Computed values

ZnCoS2 (I-42d); r2SCAN meta-GGA; density: 4.15 g/cm³; energy above competing phases: 14 meV/atom; cohesive energy: 3.74 eV/atom